Calculations on Cs2KVF6 (space group Fm-3m, cubic) with r²SCAN (remark: the magnetic order is undecided) yield a net magnetic moment of 2.0 μB per formula unit.

With HSE, we obtain for Bi2SnTeO8 (space group P-1, triclinic) a total magnetic moment per formula unit of 0.00 μB.